## rhombohedral TlSrSeCl (R3m, No. 160)
r²SCAN+rVV10 results
vertical distance between the top and bottom atoms of a layer: 4.98 Å
single-layer strain on separation from the parent crystal: -0.3 %
interlayer spacing in the crystal: 7.78 Å
shortest interlayer contact: 3.71 Å

## rhombohedral Mg3CdBr8 (R-3m, No. 166)
r²SCAN+rVV10 results
vertical distance between the top and bottom atoms of a layer: 3.05 Å
single-layer strain on separation from the parent crystal: 0.0 %
interlayer spacing in the crystal: 6.29 Å
shortest interlayer contact: 3.90 Å

## monoclinic Gd2C2BrCl (Cm, No. 8)
r²SCAN+rVV10 results
vertical distance between the top and bottom atoms of a layer: 6.57 Å
single-layer strain on separation from the parent crystal: 0.0 %
interlayer spacing in the crystal: 9.60 Å
shortest interlayer contact: 3.75 Å

## monoclinic TiNb2Te6 (C2/m, No. 12)
r²SCAN+rVV10 results
vertical distance between the top and bottom atoms of a layer: 3.78 Å
single-layer strain on separation from the parent crystal: -0.4 %
interlayer spacing in the crystal: 6.78 Å
shortest interlayer contact: 3.83 Å